First-principles data

| formula | symmetry | method | electron density of states mass [m_e] | effective density of conduction states at 300 K [per cm³] | distance to the next conduction band [eV] | hole mass [m_e] | hole density of states mass [m_e] | effective density of valence states at 300 K [per cm³] |
|---|---|---|---|---|---|---|---|---|
| Cs2RbCdF5 | Immm | r2SCAN meta-GGA | 0.48 | 8.4e+18 | 1.26 | 2.0 | 9.3 | 7.1e+20 |
| C6H4BO2Br | C2/c | r2SCAN+rVV10 | 3.1 | 1.4e+20 | 0.03 | 3.1 | 5.7 | 3.4e+20 |